Computed values

Rb2SiH6 (Fm-3m), on the lattice of Cs2SiH6 / PET-OMAD-S (machine-learned potential) / lowest optical phonon at the zone centre (negative if imaginary) 66.35 cm⁻¹
MgGa₂Se₂Te₂ (C2, no. 5), under biaxial strain of +1% in the (100) plane / r2SCAN / lowest optical phonon at the zone centre (negative if imaginary) 62.60 cm⁻¹ / mean electronic relative permittivity 6.723 / long-wavelength refractive index (mean over directions) 2.593
AgCuCdSiSe₄ (I-4, no. 82), uniaxially strained by +1.2% along [110] / r2SCAN / lowest optical phonon at the zone centre (negative if imaginary) 34.35 cm⁻¹
SrCaNI (P-3m1, no. 164) / MACE-MPA-0+D3(BJ) (machine-learned potential) / lowest optical phonon at the zone centre (negative if imaginary) 51.01 cm⁻¹
Heusler FeCo2Ge (Fm-3m) / MACE-MPA-0 (machine-learned potential) / lowest optical phonon at the zone centre (negative if imaginary) 191.0 cm⁻¹
W3Mo3Rh2 (P-4m2) / PBEsol / lowest optical phonon at the zone centre (negative if imaginary) 101.5 cm⁻¹
ScIn₂N₃ (Cmc2₁, no. 36) / r2SCAN / lowest optical phonon at the zone centre (negative if imaginary) 72.69 cm⁻¹ / mean lattice thermal conductivity at 300 K 43.88 W/(m K) / mean lattice thermal conductivity at 300 K with a single isotope of each element 44.08 W/(m K)
W₃MoS₃Se₅ (P3m1, no. 156), external pressure of 3 GPa / r2SCAN+D3(BJ) / lowest optical phonon at the zone centre (negative if imaginary) 22.29 cm⁻¹
Ag₅Sn (R32, no. 155) / HSE06 / lowest optical phonon at the zone centre (negative if imaginary) 64.98 cm⁻¹
Mg₄ZnO₅ (I4/mmm, no. 139), external pressure of 12 GPa / PBEsol / lowest optical phonon at the zone centre (negative if imaginary) 136.7 cm⁻¹ / mean lattice thermal conductivity at 300 K 34.01 W/(m K) / lattice thermal conductivity across the c axis at 300 K 38.44 W/(m K) / mean lattice thermal conductivity at 300 K with a single isotope of each element 36.59 W/(m K)
NaLi₂InP₂ (P-3m1, no. 164) / r2SCAN / lowest optical phonon at the zone centre (negative if imaginary) 27.51 cm⁻¹
ThFe₂Si₂ (I4/mmm, no. 139), uniaxially strained by -3.6% along [100] / PET-OMat-S (machine-learned potential) / lowest optical phonon at the zone centre (negative if imaginary) 130.1 cm⁻¹
ScMo₅ (C2/m, no. 12) / PBEsol / lowest optical phonon at the zone centre (negative if imaginary) 147.5 cm⁻¹
CuAlSn2O6 (R3), at 8 GPa / PBEsol / lowest optical phonon at the zone centre (negative if imaginary) 95.16 cm⁻¹
AuNiIn (F-43m, no. 216), in the unit cell of AuAgIn / PBEsol / lowest optical phonon at the zone centre (negative if imaginary) 61.14 cm⁻¹
ZrNbAs (I4/mmm), +0.8% biaxial strain in the (001) plane / PBEsol / lowest optical phonon at the zone centre (negative if imaginary) 111.0 cm⁻¹
Mg₃SSe₂ (Immm, no. 71) / PBEsol / lowest optical phonon at the zone centre (negative if imaginary) 106.8 cm⁻¹ / mean lattice thermal conductivity at 300 K 6.289 W/(m K) / mean lattice thermal conductivity at 300 K with a single isotope of each element 6.410 W/(m K)
Ta₂Ir (I4/mmm, no. 139), in the unit cell of Zr₂Ir / HSE06 / lowest optical phonon at the zone centre (negative if imaginary) -73.12 cm⁻¹
L10 iron platinum, uniaxially strained by +2% along [100] / PBEsol / lowest optical phonon at the zone centre (negative if imaginary) 165.9 cm⁻¹
CrB-type yttrium monosilicide, ε = -4.5% along [010], all other strain components zero / CHGNet 0.3.0 (machine-learned potential) / lowest optical phonon at the zone centre (negative if imaginary) 79.23 cm⁻¹
La₆Sb₂Se₃S (C2, no. 5) / PET-OMat-S (machine-learned potential) / lowest optical phonon at the zone centre (negative if imaginary) 64.58 cm⁻¹
Ti3Se4Te2 (P3m1) / r2SCAN+D3(BJ) / lowest optical phonon at the zone centre (negative if imaginary) 22.48 cm⁻¹
SrCo₂As₂ (I4/mmm, no. 139) / r2SCAN / lowest optical phonon at the zone centre (negative if imaginary) 111.9 cm⁻¹
Ba2ZnF6 (P-3m1) / PBEsol / lowest optical phonon at the zone centre (negative if imaginary) -66.04 cm⁻¹ / mean electronic relative permittivity 2.773 / long-wavelength refractive index (mean over directions) 1.665 / birefringence (extraordinary less ordinary index) -0.002
MgHgS2 (Pmn21), on the lattice of MgHgSe2 / HSE06 / lowest optical phonon at the zone centre (negative if imaginary) 26.49 cm⁻¹
AlN (F-43m), +1.2% shear strain between [001] and [110] / HSE06 / lowest optical phonon at the zone centre (negative if imaginary) 660.2 cm⁻¹
LaPt₂AgSi₂ (P-3m1, no. 164) / PBEsol / lowest optical phonon at the zone centre (negative if imaginary) 73.96 cm⁻¹
CdPb₃S₃Se (R3m, no. 160) / HSE06 / lowest optical phonon at the zone centre (negative if imaginary) 36.99 cm⁻¹
Hf₂Si₃C₄Ge (R3m, no. 160), external pressure of 6 GPa / r2SCAN / lowest optical phonon at the zone centre (negative if imaginary) 38.88 cm⁻¹
RuRh₂Pt (I-4m2, no. 119), ε = +1.5% along [001], all other strain components zero / PET-OMat-S (machine-learned potential) / lowest optical phonon at the zone centre (negative if imaginary) 138.9 cm⁻¹
InGaSTe (Pm, no. 6), under biaxial strain of -2% in the (001) plane / PBEsol / lowest optical phonon at the zone centre (negative if imaginary) 36.96 cm⁻¹
CaCo₂Si₂ (I4/mmm, no. 139) / PBEsol / lowest optical phonon at the zone centre (negative if imaginary) 217.0 cm⁻¹